Calculated properties

Formula & Space group & Theory & Result & lab value \\
\hline
orthorhombic MnSrBaTe$_{3}$ & Pnma, No. 62 & r²SCAN+rVV10 & energy above hull 23 meV/atom; cohesive energy 4.08 eV/atom; density 5.30 g/cm³; formation energy with spin-orbit coupling -1.552 eV/atom & - \\
orthorhombic Ag$_{2}$GeS$_{3}$ & Imm2, No. 44 & r²SCAN & energy above hull 28 meV/atom; cohesive energy 3.35 eV/atom; density 4.78 g/cm³ & Ag2GeS3 (orthorhombic, Cmc21): density 4.828 g/cm³ (calculated from lattice parameters, X-ray) \\